Calculated properties

At the r²SCAN level, VAu2 (I4/mmm, tetragonal) (remark: not the ground state) shows a cell volume V of 100.3 Å³ and a number of formula units Z of 2.
At the EAM (force field) level, Ta3Al (Cmcm, orthorhombic) (remark: doubtful: it relaxed to a cell whose proportions differ from the given one's by over 8%) shows a unit cell volume of 292.3 Å³ and a number of atoms in the cell of 16.
According to GGA-PBEsol, TiAlO3 (R3m, rhombohedral) has a unit-cell volume (hexagonal axes) of 153.0 Å³, a number of formula units Z of 3 and a volume per atom of 10.20 Å³.
According to r²SCAN, Pt4Ag (I4/m) has a unit cell volume of 156.0 Å³ and a number of atoms in the cell of 10.
According to r²SCAN+rVV10, VO2 (Fm-3m, cubic) has a unit cell volume of 104.6 Å³ and a number of atoms in the cell of 12.
According to GGA-PBE, Li2CaGeO4 (I-42m, tetragonal) has a unit cell volume (Z = 2) of 180.8 Å³.
According to r²SCAN, Li2TaNbO6 (R3) has a unit cell volume (hexagonal axes) of 316.2 Å³, a number of formula units Z of 3 and a volume per atom of 10.54 Å³.
At the AM05 level, LaYMo2N6 (Pm) shows a cell volume (10 atoms) of 158.4 Å³.